Calculated properties

* IrCo$_{4}$ in I4/mmm: DFT (PBEsol) isotropic aggregate V$_{S}$ 3.264 km/s, Debye temperature Θ$_{D}$ from the average sound velocity 482.9 K
* Pd3Ag4Au in Immm: DFT (r2SCAN) ⟨ε$_{2}$^inter⟩ (800–2500 nm) 24
* BiSbTe$_{3}$ in P2$_{1}$/m: r2SCAN+rVV10 shifted to the HSE06 gap computed excess of the optical onset over the energy gap 0.24 eV, direct absorption onset at α = 10 μm⁻¹ 1.22 eV, α$_{dir}$(589 nm) 59 per μm, ideal solar conversion efficiency of a 0.5 micron thick PV cell without phonon-assisted absorption 22.6 %
* C$_{30}$H$_{24}$Cl$_{2}$N$_{8}$O$_{2}$ in P-1: hybrid DFT (HSE06) computed smallest valence-to-conduction band separation at the same k-point 3.65 eV, computed E$_{gap}$ with SO coupling 3.62 eV